{"formula": "AgIn4Ga", "sg": "I4/mcm, #140", "xc": "DFT-r2SCAN", "4s orbital population per Ga atom (occupied states)": 1.2, "occupied Ga 4s band center relative to the Fermi level [eV]": -6.11, "4p orbital population per Ga atom (occupied states)": 2.2, "occupied Ga 4p band center relative to the Fermi level [eV]": -3.98}
{"formula": "Ba2SrCrN4", "sg": "Pmmn, #59", "xc": "DFT-r2SCAN", "remark": "elastically unstable", "stiffness coefficient c11 [GPa]": 114, "stiffness coefficient c12 [GPa]": 54.6, "stiffness coefficient c13 [GPa]": 21.9, "stiffness coefficient c22 [GPa]": 144, "stiffness coefficient c23 [GPa]": 69.8, "stiffness coefficient c33 [GPa]": 117}